Calculated properties

* Zn₀.₃₇₅Cd₀.₆₂₅S₀.₁₈₇₅Se₀.₈₁₂₅/GaAs₀.₀₆₂₅P₀.₃₁₂₅Sb₀.₆₂₅ heterojunction, (110) orientation, at the in-plane lattice constant of InP: HSE06+SOC valence band discontinuity ΔE_v (positive if higher in Zn₀.₃₇₅Cd₀.₆₂₅S₀.₁₈₇₅Se₀.₈₁₂₅) -1.369 eV, calculated band gap E_g of Zn₀.₃₇₅Cd₀.₆₂₅S₀.₁₈₇₅Se₀.₈₁₂₅ 1.742 eV, calculated band gap E_g of GaAs₀.₀₆₂₅P₀.₃₁₂₅Sb₀.₆₂₅ 0.837 eV
* SrGeO₃/LaAlO₃ heterojunction, (001) orientation, at the in-plane lattice constant of LaAlO₃: a dielectric-dependent hybrid+SOC valence band discontinuity ΔE_v (positive if higher in SrGeO₃) -0.058 eV, calculated band gap E_g of SrGeO₃ 2.620 eV, calculated band gap E_g of LaAlO₃ 5.680 eV